{"formula": "MgZnAl4O8", "sg": "R3m", "xc": "DFT (r2SCAN)", "volume of the unit cell (hexagonal axes) [Å³]": 393.5, "number of formula units Z": 3, "volume per atom [Å³]": 9.370}
{"formula": "monoclinic barium iron molybdenum oxide (Ba₃FeMo₂O₁₂)", "sg": "C2/c", "xc": "r²SCAN+U", "volume of the unit cell [Å³]": 1179, "number of atoms in the cell": 72}
{"formula": "tetragonal WGeSi", "sg": "I4mm", "xc": "DFT (PBE)", "volume of the unit cell (Z = 2) [Å³]": 87.25, "volume per atom [Å³]": 14.54}
{"formula": "monoclinic InB₂N₃", "sg": "Cm", "xc": "PBE+D3(BJ)", "volume of the unit cell [Å³]": 256.6, "number of formula units Z": 4, "volume per atom [Å³]": 10.69}
{"formula": "Co3CrO8H4", "sg": "R3", "xc": "r²SCAN+rVV10", "volume of the unit cell (hexagonal axes) [Å³]": 321.6, "number of formula units Z": 3, "volume per atom [Å³]": 6.700}
{"formula": "tetragonal Ir₂TaAl intermetallic", "sg": "I4/mmm", "xc": "DFT (r2SCAN)", "volume of the unit cell (Z = 2) [Å³]": 119.8}
{"formula": "monoclinic lanthanum orthotantalate", "xc": "MACE-MPA-0 (machine-learned potential)", "volume of the unit cell [Å³]": 334.9, "number of atoms in the cell": 24}
{"formula": "trigonal mercury zinc selenide (Hg₂ZnSe₃)", "sg": "P3m1", "xc": "DFT (PBEsol)", "volume of the unit cell (6 atoms) [Å³]": 159.5, "volume per atom [Å³]": 26.59}
{"formula": "monoclinic strontium thorium lithium selenide (Sr₂ThLi₂Se₅)", "sg": "C2/m", "xc": "hybrid DFT (HSE06)", "volume of the unit cell [Å³]": 525.0, "number of formula units Z": 2, "volume per atom [Å³]": 26.25}
{"formula": "tetragonal zirconium aluminum germanide (Zr₄AlGe₇)", "sg": "I4̄m2", "xc": "DFT (r2SCAN)", "volume of the unit cell (24 atoms) [Å³]": 435.4}
{"formula": "triclinic C₁₀H₆Br₂AgI₄N₂", "sg": "P1̄", "xc": "rVV10", "volume of the unit cell (Z = 1) [Å³]": 451.3, "volume per atom [Å³]": 18.05}
{"formula": "monoclinic Si₂CGe", "sg": "Cm", "xc": "DFT (PBEsol)", "volume of the unit cell [Å³]": 128.5, "number of atoms in the cell": 8}
{"formula": "rhombohedral CaC₆", "xc": "DFT (r2SCAN)", "volume of the unit cell (hexagonal axes, Z = 3) [Å³]": 217.1}
{"formula": "YSc2Au4In", "sg": "R-3m", "xc": "DFT (r2SCAN)", "volume of the unit cell (hexagonal axes, 24 atoms) [Å³]": 491.0}
{"formula": "tetragonal Hf₂SiP₃", "sg": "P4̄m2", "xc": "DFT (PBEsol)", "volume of the unit cell (Z = 1) [Å³]": 95.72}
{"formula": "tetragonal potassium copper hydride (KCuH₂)", "sg": "I4/mcm", "xc": "DFT (r2SCAN)", "volume of the unit cell [Å³]": 250.2, "number of atoms in the cell": 16}
{"formula": "KNaCo2Br8", "sg": "P1", "xc": "r²SCAN+U+rVV10", "volume of the unit cell [Å³]": 366.6, "number of formula units Z": 1, "volume per atom [Å³]": 30.55}
{"formula": "monoclinic CsH₂BrF₈", "sg": "C2/m", "xc": "DFT (r2SCAN)", "volume of the unit cell (24 atoms) [Å³]": 402.0, "volume per atom [Å³]": 16.75}
{"formula": "trigonal titanium chromium arsenide (TiCrAs₂)", "sg": "P3̄m1", "xc": "DFT (r2SCAN)", "volume of the unit cell [Å³]": 68.20, "number of atoms in the cell": 4}
{"formula": "cubic perovskite calcium titanium trioxide", "xc": "LAK", "volume of the unit cell (Z = 1) [Å³]": 58.10}
{"formula": "SnHfS2Se2", "sg": "P2/m", "xc": "DFT-LDA", "volume of the unit cell (6 atoms) [Å³]": 135.3}
{"formula": "tetragonal rubidium sodium magnesium arsenide (RbNaMg₂As₂)", "sg": "P4mm", "xc": "PET-OMAD-S (machine-learned potential)", "volume of the unit cell [Å³]": 157.5, "number of formula units Z": 1}
{"formula": "monoclinic CuGe₂Sb₂As", "sg": "Cm", "xc": "HSEsol", "volume of the unit cell [Å³]": 299.0, "number of formula units Z": 2}
{"formula": "tetragonal YAgCu intermetallic", "sg": "I4mm", "xc": "hybrid DFT (HSE06)", "volume of the unit cell (6 atoms) [Å³]": 119.1}